DFT results

When Mg2Zn3Te5 [C2] is calculated with r2SCAN, the density is 4.79 g cm⁻³, the energy relative to competing phases is 14 meV atom⁻¹ and the atomization energy per atom is 2.67 eV per atom.

We ran r2SCAN on Al4Ti12N7 [#186] (non-spin-polarized) and found that its density is 4.56 g cm⁻³, its atomization energy per atom is 5.93 eV per atom and its D(EF) is 0.397 per eV per atom.

When Dy2Co2Al [#71] is calculated with r2SCAN, the density is 8.44 g cm⁻³.

We ran r2SCAN on Y4Zr3O12 [P-1] and found that its density is 5.41 g cm⁻³, its energy relative to competing phases is -13 meV atom⁻¹ and its atomization energy per atom is 7.39 eV per atom.

We ran r2SCAN on Zr67Ni26Al7 metallic glass (remark: a learned potential made the glass) and found that its density is 6.76 g cm⁻³.

We ran r2SCAN+rVV10 on a-HfO2-ZrO2-SrO-Al2O3 (molar ratio 35.2:29.7:25.3:9.9) (remark: a learned potential made the glass) and found that its density is 6.077 g cm⁻³, its Young's modulus (Y) is 103.438 GPa, its average cation coordination is 6.027, its bond length averaged over all bonds is 2.204 Å and its E_form is -3.543 eV per atom.

When KLiAgF6 [#163] is calculated with r2SCAN, the density is 3.238 g cm⁻³, the ⟨dNN⟩ is 2.059 Å, the unit cell dimension a is 5.225 Å, the lattice constant c is 11.62 Å and the average distance from the K site to its 6 nearest neighbors is 2.628 Å.

We ran r2SCAN on Ta2GaN [#194] and found that its density is 13.60 g cm⁻³, its energy relative to competing phases is 131 meV atom⁻¹, its atomization energy per atom is 6.56 eV per atom and its D(EF) is 0.29 per eV per atom.

When Ba2Pt4In3Bi [#115] is calculated with r2SCAN, the density is 10.7 g cm⁻³.

When SrCu2TiS4 [I222] is calculated with r2SCAN, the density is 3.82 g cm⁻³.

When SmNi3Al4O12 [#204] is calculated with r2SCAN, the density is 5.77 g cm⁻³ and the energy relative to competing phases is 42 meV atom⁻¹.

We ran r2SCAN+rVV10 on Li2MgBr4 [#139] and found that its density is 3.71 g cm⁻³, its energy relative to competing phases is 37 meV atom⁻¹ and its atomization energy per atom is 3.26 eV per atom.

When TiAg5 [#123] is calculated with r2SCAN (remark: doubtful: a missing or small moment may come from starting with too little spin, or none), the density is 9.470 g cm⁻³, the ⟨dNN⟩ is 2.870 Å, the unit cell dimension a is 2.870 Å, the lattice constant c is 12.50 Å and the average distance from the Ti site to its 12 nearest neighbors is 2.883 Å.

When wurtzite-stannite Cu2MgSiS4 is calculated with r2SCAN, the density is 3.44 g cm⁻³, the energy relative to competing phases is 1 meV atom⁻¹ and the atomization energy per atom is 4.09 eV per atom. When it is measured, the density is 3.392 g/cm³ (orthorhombic, from X-ray cell).

When Ti2GeWN6 [Pc] is calculated with r2SCAN, the density is 5.85 g cm⁻³, the atomization energy per atom is 5.81 eV per atom and the D(EF) is 0.24 per eV per atom.

We ran r2SCAN on BaIr2O6 [#193] and found that its density is 7.55 g cm⁻³, its energy relative to competing phases is 19 meV atom⁻¹ and its atomization energy per atom is 5.11 eV per atom.